At the r²SCAN level, alpha-pentatantalum trisilicide shows a superconducting Tc (mu* = 0.10) of 1.2 K and a superconducting Tc (mu* = 0.16) of 0.23 K.

According to r²SCAN, YB in Cmcm has a superconducting Tc (mu* = 0.10) of 1.6 K and a superconducting Tc (mu* = 0.16) of 0.32 K.